Formula & Space group & Functional & Result \\
\hline
NaCl-type tin(II) selenide & - & HSE06 & unit cell volume 216.6 Å³; number of formula units Z 4; volume per atom 27.07 Å³ \\
Zr3TaIn2C2 & P3m1 & vdW-DF3-opt1 & unit cell volume 138.2 Å³; number of atoms in the cell 8; volume per atom 17.28 Å³ \\
AgAu$_{4}$Sn$_{3}$ & Pmm2 & r2SCAN & unit cell volume 177.7 Å³; number of atoms in the cell 8 \\
Pb2BO3Br & P321 & PBEsol & unit cell volume 141.9 Å³; number of formula units Z 1 \\
C$_{2}$SnV$_{4}$Zn & P-6m2 & PET-MAD-S 1.6 (machine-learned potential) & unit cell volume 100.8 Å³; number of atoms in the cell 8; volume per atom 12.59 Å³ \\
HfMo$_{3}$NbTa & Cmm2 & PBEsol & unit cell volume (Z = 2) 201.0 Å³ \\
AgSSe$_{2}$SrY & Cmcm & PBEsol & unit cell volume (Z = 4) 564.3 Å³ \\
WNi4 & I4/m & HSE06 & unit cell volume (10 atoms) 113.0 Å³ \\
BaTe2O5 & P212121 & r2SCAN & unit cell volume (32 atoms) 577.0 Å³; volume per atom 18.03 Å³ \\
I$_{5}$KLa$_{2}$ & I4/mcm & HSE06+D3 & unit cell volume (32 atoms) 1118 Å³; volume per atom 34.93 Å³ \\
H$_{6}$K$_{2}$Zr & P-62m & MS2 & unit cell volume 115.1 Å³; number of atoms in the cell 9 \\
Ca$_{3}$WO$_{6}$ (tricalcium tungstate) & R3 & r2SCAN+U & unit cell volume (hexagonal axes, 30 atoms) 399.9 Å³ \\
Ag$_{4}$Hg & Immm & LDA & unit cell volume 168.5 Å³; number of atoms in the cell 10; volume per atom 16.85 Å³ \\
Li2AgAl3O6 & C2/m & SevenNet-l3i5 (machine-learned potential) & unit cell volume 228.1 Å³; number of formula units Z 2 \\
CuNiPdSn & Pmmm & PBEsol & unit cell volume (Z = 1) 55.85 Å³; volume per atom 13.96 Å³ \\
Sn3GeSi6 & R3m & HISS & unit cell volume (hexagonal axes) 722.8 Å³; number of atoms in the cell 30 \\
AsB$_{2}$Nb$_{4}$Sn & P-6m2 & MACE-MPA-0 (machine-learned potential) & unit cell volume (Z = 1) 124.6 Å³; volume per atom 15.57 Å³ \\
Ca$_{4}$Co$_{4}$GeO$_{32}$P$_{8}$Sr$_{3}$ & P1 & r2SCAN+U & unit cell volume (52 atoms) 657.8 Å³ \\
Cu$_{4}$Rh$_{3}$RuSn$_{8}$Zr$_{8}$ & P-4 & r2SCAN & unit cell volume (Z = 1) 493.4 Å³ \\
TiReB & P-62m & r2SCAN & unit cell volume (9 atoms) 107.8 Å³ \\
PdYbZn & Pnma & r2SCAN & unit cell volume (Z = 4) 231.0 Å³; volume per atom 19.25 Å³ \\
TaMoRuPt & Ama2 & HSE06 & unit cell volume (16 atoms) 247.3 Å³ \\
Al$_{2}$Se$_{4}$Te & I4/m & r2SCAN & unit cell volume (14 atoms) 376.9 Å³; volume per atom 26.92 Å³ \\
AlBaZn$_{2}$ & Cmcm & BEEF-vdW & unit cell volume (16 atoms) 405.2 Å³ \\
NbO$_{6}$ScSn$_{2}$ & Pc & r2SCAN+rVV10 & unit cell volume 275.0 Å³; number of formula units Z 2 \\
Br$_{2}$CdHNa & Pmmm & PBEsol+D3(BJ) & unit cell volume (Z = 1) 105.6 Å³ \\
AlGa$_{2}$Ir$_{6}$Zn$_{3}$ & Immm & HSE06 & unit cell volume (24 atoms) 325.0 Å³ \\
fluorite-type Ga$_{2}$Pt & Fm-3m & PET-OMat-S (machine-learned potential) & unit cell volume (12 atoms) 218.2 Å³; volume per atom 18.18 Å³ \\
B3 aluminium phosphide & - & PBEsol+D3(BJ) & unit cell volume 161.4 Å³; number of atoms in the cell 8 \\
N$_{5}$Nb$_{2}$Ta$_{2}$V & P3m1 & PET-OMAD-S (machine-learned potential) & unit cell volume (Z = 1) 102.4 Å³ \\
AsBa$_{2}$GePd$_{6}$ & R-3m & r2SCAN & unit cell volume (hexagonal axes) 653.0 Å³; number of atoms in the cell 30 \\
Al$_{3}$AsP$_{2}$ & I-4m2 & r2SCAN & unit cell volume (Z = 2) 255.0 Å³ \\